compound	space group	theory	result
hexagonal TaAs	P6_3mc, #186	GGA-PBE	conventional cell volume 81.85 Å³; number of formula units Z 2
rhombohedral GaTe	R-3m, #166	r2SCAN+rVV10	conventional cell volume (hexagonal axes) 364.8 Å³; number of formula units Z 6; volume per atom 30.40 Å³
orthorhombic Ga10Os2Eu	Cmcm, #63	PBE+U	conventional cell volume 901.7 Å³; number of formula units Z 4
eta-Fe6W6C	-	r²SCAN	conventional cell volume (Z = 8) 1337 Å³; volume per atom 12.86 Å³